With DFT (LDA), we obtain for LiNbTeO<sub>6</sub> (space group R3) a computed E<sub>g</sub> (direct) of 2.701 eV.

Calculations on the 193Ir Mössbauer resonance in Ba<sub>8</sub>RhIr<sub>2</sub> (space group C2/m) with r2SCAN+rVV10 yield an Ir isomer shift relative to Ir metal of 3.11 mm/s.

With SevenNet-l3i5 (machine-learned potential), we obtain for CuAu<sub>6</sub>In<sub>2</sub> (space group C2/m) (remark: without LO-TO splitting) a highest phonon wavenumber at q = 0 (without LO–TO splitting) of 136 1/cm.

Calculations on VAlGe (space group P4/nmm) with DFT-r2SCAN yield a bare Drude plasma energy of 2.76 eV, a minimum unscreened plasma energy over polarizations of 1.80 eV, a lowest plasmon excitation energy of 18.37 eV, a percentage of solar radiation absorbed by an opaque slab of 52 %, a visible transmittance T<sub>vis</sub> at a film thickness of 10 nm of 26 % and a bandwidth of hyperbolic dispersion of 0.00 eV.

With MACE-MPA-0 (machine-learned potential), we obtain for In<sub>2</sub>Al<sub>4</sub>P<sub>3</sub>Sb<sub>3</sub> (space group P3m1) ((11-20) in-plane biaxial strain of -3%) a lowest q = 0 optical phonon frequency ν<sub>opt</sub> (minus sign if imaginary) of 23.22 1/cm.

In experiments on GdH2 (Fm-3m), the formation enthalpy is -46.9 kcal/mol, or -0.678 eV/atom (dissociation pressure). With DFT-r2SCAN, we obtain for fluorite-type GdH<sub>2</sub> an E<sub>f</sub> of -0.7 eV/atom.

With MACE-MPA-0 (machine-learned potential), we obtain for Zr<sub>3</sub>Ni<sub>4</sub>Sb<sub>2</sub>As<sub>2</sub> (space group I-42m) a shear modulus (VRH average) of 54.50 GPa, a VRH Young's modulus of 142.1 GPa, an elastic stiffness coefficient c<sub>11</sub> of 195.9 GPa, an elastic stiffness coefficient c<sub>12</sub> of 71.23 GPa, an elastic stiffness coefficient c<sub>13</sub> of 89.03 GPa and an elastic stiffness coefficient c<sub>33</sub> of 198.1 GPa.

Calculations on Hf<sub>5</sub>In<sub>2</sub>B<sub>8</sub> (space group P-6m2) with DFT-r2SCAN yield a formation energy ΔE<sub>cp</sub> relative to the most competing phases of 30 meV/atom and a Fermi-level density of states of 0.30 per eV per atom.

Calculations on MgSmZn (space group P-62m) with PET-OMat-S (machine-learned potential) yield an E<sub>f</sub> of -0.3 eV/atom.

With DFT-r2SCAN, we obtain for Sc<sub>4</sub>MgAgIn<sub>2</sub> (space group R-3m) a V<sub>zz</sub>(In) of 0.09 ×10²¹ V/m², an indium electric field gradient (EFG) asymmetry parameter of 0.00, an In quadrupolar coupling constant C<sub>Q</sub> (absolute value) of 1.71 MHz and an In NQR frequency ν<sub>NQR</sub> (highest line) of 0.284 MHz.

Calculations on wurtzite GaN (space group P6<sub>3</sub>mc) ((10-10)-plane biaxial strain: +3%, cell clamped out of plane) with GFN1-xTB (tight binding) yield an E<sub>strained</sub> − E<sub>unstrained</sub> of 15.92 meV/atom and a mean in-plane stress σ<sub>∥</sub> (positive = tensile) of 6.101 GPa.

With HSE06 + spin-orbit coupling, we obtain for CoSc<sub>7</sub>Cl<sub>12</sub> (space group R-3) (remark: The electrons are so heavy that they may hop rather than move in bands, which the calculation assumes) an intrinsic Seebeck coefficient at 600 K with DOS scattering of 540 μV K⁻¹ and an intrinsic Seebeck coefficient at 900 K with DOS scattering of 387 μV K⁻¹.